DFT results

formula; space group; method; absorption of a small sphere in water (400 to 700 nm) [μm²/μm³]; absorption of a small sphere in water (700 to 1350 nm) [μm²/μm³]
LaCu2Ga2; #129; r2SCAN; 24; 5.2
Ca2Zn2GeSi; #187; r2SCAN; 16; 2.2
ordered YSe0.75S0.25; #65; r2SCAN; 49; 5.9
Li2PdH2; #139; r2SCAN; 42; 3.3
YSc3Al8; #156; r2SCAN; 12; 4.9
ordered LaTe0.2S0.8; #71; r2SCAN+rVV10; 38; 15
Ca2Au3Al4Si; #115; r2SCAN; 20; 5.3
KAmS2; R-3m; r2SCAN+rVV10; 8.3; 2.2
Mg4NiSb; #71; r2SCAN; 12; 4.4
Ca4AuN2; #63; r2SCAN; 18; 10
Ba2InSnO6; #225; r2SCAN; 0.85; 16
Zr2GaAl5; Pbam; r2SCAN; 15; 6.1